Computed values

Calculations on migration of the S vacancy in Sc<sub>4</sub>SiSe<sub>2</sub>S (P2/m, #10) (path: the easiest) with r²SCAN on a learned potential's paths yield an activation energy for migration of 3.01 eV. Calculations on Ag migration by the vacancy mechanism in BaTbAgTe3 (Cmcm) (charge: 1, path: the easiest) with HSE06 on a learned potential's paths yield an activation energy for migration of 1.40 eV. Calculations on interstitial Al diffusion in silicon carbide (4H, +3 charge state) with CCSD(T) embedded in RPA+ (remark: this method missed its lab check) yield a barrier height for (0 0 1) in-plane migration of 2.47 eV. With RPA+ on HSE06's orbitals, we obtain for interstitial Cu diffusion in aluminum arsenide (zinc-blende, +1 charge state) an activation energy for 3D migration of 0.38 eV. With r²SCAN, we obtain for Mo migration by the interstitial mechanism in In2O3 (bixbyite, charge +3, unpaired electrons: 3) (remark: At the lowest form or the saddle a carrier is only weakly bound, and spreads over much of the supercell; this method missed its lab check) an activation energy for 3D migration of 2.17 eV. With r²SCAN, we obtain for interstitial Si diffusion in boron arsenide (F-43m, #216) (zinc-blende, neutral) a migration barrier for 3D diffusion of 1.89 eV. With r²SCAN on a learned potential's paths, we obtain for Zn migration by the vacancy mechanism in BiZn2O2(PO4) (Pnma) (charge: 2, path: the easiest) an activation energy for migration of 1.14 eV. With r²SCAN, we obtain for S migration by the vacancy mechanism in GaAs (zinc-blende, on As's site, paired with a vacancy of As, charge -2) (remark: this method missed its lab check) an activation energy for 3D migration of 3.12 eV. With CCSD(T) embedded in RPA+, we obtain for interstitial Si diffusion in zinc sulfide (zinc-blende, +4 charge state) (remark: In r2SCAN a form with the displaced host atom further from the guest, or the host further rearranged, lies up to 0.5 eV below the lowest compact form; this method missed its lab check) an activation energy for 3D migration of 2.48 eV. Calculations on interstitial N diffusion in calcium fluoride (Fm-3m, #225) (fluorite-type, +1 charge state, unpaired electrons: 2) with HSE06 yield a migration barrier for 3D diffusion of 0.91 eV. Calculations on migration of the O vacancy in ilmenite-type zinc metatitanate (R-3, #148) (ion charge: -2, path: the easiest) with r²SCAN on a learned potential's paths yield an activation energy for migration of 0.75 eV. Calculations on O migration by the vacancy mechanism in Al2O3 (corundum, charge +2) with RPA+ on HSE06's orbitals (remark: not checked against measurements) yield an activation energy for one nearest-neighbor hop (2.53 Å) of 1.04 eV. Calculations on interstitial In diffusion in gallium oxide (β-phase, +3 charge state) with r²SCAN (remark: In r2SCAN a form with the displaced host atom further from the guest, or the host further rearranged, lies up to 0.2 eV below the lowest compact form; this method missed its lab check) yield an activation energy for migration along [0 1 0] of 0.99 eV. With r²SCAN, we obtain for interstitial Pd diffusion in tin dioxide (P4<sub>2</sub>/mnm, #136) (rutile, +2 charge state) a migration barrier E<sub>m</sub> in the [0 0 1] direction of 0.89 eV and a 3D migration energy E<sub>m</sub> (upper bound) of 1.45 eV. With r²SCAN, we obtain for Ga migration by the interstitial mechanism in Si (Fd-3m) (diamond-cubic, charge +1) a migration barrier for 3D diffusion of 1.33 eV. Calculations on interstitial Ni diffusion in molybdenum disulfide (bulk 2H, neutral) with RPA+ on HSE06's orbitals (remark: The program warned of gap_may_close; this method missed its lab check) yield a barrier height for (0 0 1) in-plane migration of 1.06 eV. Calculations on interstitial Zr diffusion in aluminum nitride (P6<sub>3</sub>mc, #186) (wurtzite, +4 charge state) with HSE06 (remark: In r2SCAN a form with the displaced host atom further from the guest, or the host further rearranged, lies up to 0.6 eV below the lowest compact form) yield a migration energy for two-dimensional diffusion in the (0 0 1) plane of 1.81 eV. Calculations on interstitial Fe diffusion in tungsten disulfide (P6<sub>3</sub>/mmc, #194) (bulk 2H, +1 charge state, unpaired electrons: 3) with r²SCAN yield a migration energy for two-dimensional diffusion in the (0 0 1) plane of 0.49 eV. With r²SCAN, we obtain for interstitial Ni diffusion in yttrium oxide (bixbyite, +2 charge state, unpaired electrons: 2) (remark: this method missed its lab check) an activation energy for 3D migration of 1.17 eV. With HSE06 on a learned potential's paths, we obtain for migration of the Ba vacancy in Ba<sub>2</sub>Bi<sub>2</sub>O<sub>5</sub> (P2<sub>1</sub>/c, #14) (ion charge: 2, path: the easiest) an activation energy for migration of 1.02 eV. With HSE06, we obtain for interstitial Mn diffusion in lanthanum aluminate (R-3c, #167) (rhombohedral, neutral, unpaired electrons: 1) a migration barrier E<sub>m</sub> in the [1 2 -1] direction of 2.12 eV. Calculations on interstitial S diffusion in carbon (diamond-cubic, neutral) with r²SCAN yield an activation energy for 3D migration of 3.99 eV. Calculations on interstitial Ag diffusion in yttrium fluoride (Pnma, #62) (orthorhombic, +1 charge state) with HSE06 yield a migration barrier E<sub>m</sub> in the [0 1 0] direction of 0.58 eV. With r²SCAN, we obtain for interstitial Ag diffusion in zinc selenide (zinc-blende, +1 charge state) (remark: this method missed its lab check) an activation energy for 3D migration of 0.32 eV.